Crystal  Symmetry  System  Functional  Remark  Result
Rb2ReI2Br4  I4/m  -  r2SCAN+rVV10  -  density of states effective mass for electrons 5.8 m_0; CB effective density of states at 300 K 3.5e+20 cm⁻³; energy separation to the next conduction band of the same spin 0.00 eV; hole mass 2.2 m_0; mdh* 2.8 m_0; effective valence band density of states (300 K) 1.2e+20 cm⁻³
Li₆CdIn  Amm2  -  r2SCAN meta-GGA  -  Bader partial charge averaged over Li sites 0.84 e; Bader partial charge averaged over Cd sites -2.35 e; Bader partial charge averaged over In sites -2.66 e
double perovskite Sr₂SmSbO₆  -  substitutional W impurity at the Sb site (W_Sb)  r2SCAN with HSE06 band edges  further charges may be stable; 4f levels left out  (0/-) charge transition level above the VBM 4.72 eV
Ba₄ZrN₄  P1̄  free carriers (electrons)  r2SCAN with spin–orbit coupling  -  Seebeck coefficient (1e+18 cm⁻³ doping, 300 K) -507 μV K⁻¹; Seebeck coefficient (1e+19 cm⁻³ doping, 300 K) -311 μV K⁻¹; Seebeck coefficient (1e+20 cm⁻³ doping, 300 K) -132 μV K⁻¹; Seebeck coefficient (1e+21 cm⁻³ doping, 300 K) -32 μV K⁻¹